Calculated properties

Q: What does r2SCAN+rVV10 give for melt-quenched amorphous 39.4In$_{2}$O$_{3}$-42.5SnO$_{2}$-11Ga$_{2}$O$_{3}$-7.1Al$_{2}$O$_{3}$ (mol%) (remark: a learned potential made the glass)?
A: The κ$_{min}$ (Cahill-Pohl, 300 K) is 0.93 W m⁻¹ K⁻¹, the high-temperature amorphous limit of thermal conductivity (Cahill–Pohl) is 1.0 W m⁻¹ K⁻¹, the longitudinal speed of sound is 5.18 km s⁻¹ and the S-wave velocity is 2.59 km s⁻¹.

Q: What does r2SCAN+rVV10 give for melt-quenched amorphous 88.7Ta$_{2}$O$_{5}$·11.3HfO$_{2}$ (remark: a learned potential made the glass)?
A: The κ$_{min}$ (Cahill-Pohl, 300 K) is 0.76 W m⁻¹ K⁻¹, the high-temperature amorphous limit of thermal conductivity (Cahill–Pohl) is 0.82 W m⁻¹ K⁻¹, the longitudinal speed of sound is 4.00 km s⁻¹ and the S-wave velocity is 2.24 km s⁻¹.

Task: estimate the r2SCAN+rVV10 result for amorphous Si66Zr23Zn11 oxide (remark: a learned potential made the glass).
Answer: κ$_{min}$ (Cahill-Pohl, 300 K) 0.97 W m⁻¹ K⁻¹, high-temperature amorphous limit of thermal conductivity (Cahill–Pohl) 1.1 W m⁻¹ K⁻¹, longitudinal speed of sound 5.35 km s⁻¹ and S-wave velocity 3.06 km s⁻¹

Task: estimate the r2SCAN+rVV10 result for melt-quenched amorphous 44.7Bi$_{2}$O$_{3}$-37.4ZrO$_{2}$-17.9Ta$_{2}$O$_{5}$ (mol%) (remark: a learned potential made the glass).
Answer: κ$_{min}$ (Cahill-Pohl, 300 K) 0.61 W m⁻¹ K⁻¹, high-temperature amorphous limit of thermal conductivity (Cahill–Pohl) 0.64 W m⁻¹ K⁻¹, longitudinal speed of sound 3.40 km s⁻¹ and S-wave velocity 1.82 km s⁻¹

Q: What does r2SCAN+rVV10 give for melt-quenched amorphous Si$_{0.91}$Mg$_{0.09}$O$_{0.244}$N$_{1.111}$ (remark: a learned potential made the glass)?
A: The κ$_{min}$ (Cahill-Pohl, 300 K) is 1.5 W m⁻¹ K⁻¹, the high-temperature amorphous limit of thermal conductivity (Cahill–Pohl) is 2.2 W m⁻¹ K⁻¹, the longitudinal speed of sound is 9.33 km s⁻¹ and the S-wave velocity is 5.41 km s⁻¹.

Q: What does r2SCAN+rVV10 give for melt-quenched amorphous 66.7Al$_{2}$O$_{3}$-13.5Y$_{2}$O$_{3}$-19.8TiO$_{2}$ (mol%) (remark: a learned potential made the glass)?
A: The κ$_{min}$ (Cahill-Pohl, 300 K) is 1.3 W m⁻¹ K⁻¹, the high-temperature amorphous limit of thermal conductivity (Cahill–Pohl) is 1.6 W m⁻¹ K⁻¹, the longitudinal speed of sound is 7.12 km s⁻¹ and the S-wave velocity is 3.85 km s⁻¹.

Task: estimate the r2SCAN+rVV10 result for melt-quenched amorphous 45Al$_{2}$O$_{3}$-21.7B$_{2}$O$_{3}$-33.3SiO$_{2}$ (mol%) (remark: a learned potential made the glass).
Answer: κ$_{min}$ (Cahill-Pohl, 300 K) 1.2 W m⁻¹ K⁻¹, high-temperature amorphous limit of thermal conductivity (Cahill–Pohl) 1.4 W m⁻¹ K⁻¹, longitudinal speed of sound 6.29 km s⁻¹ and S-wave velocity 3.64 km s⁻¹

Q: What does r2SCAN+rVV10 give for melt-quenched amorphous 70.2ZnO-23.4SiO$_{2}$-6.4Ga$_{2}$O$_{3}$ (mol%) (remark: a learned potential made the glass)?
A: The κ$_{min}$ (Cahill-Pohl, 300 K) is 0.99 W m⁻¹ K⁻¹, the high-temperature amorphous limit of thermal conductivity (Cahill–Pohl) is 1.1 W m⁻¹ K⁻¹, the longitudinal speed of sound is 5.35 km s⁻¹ and the S-wave velocity is 2.70 km s⁻¹.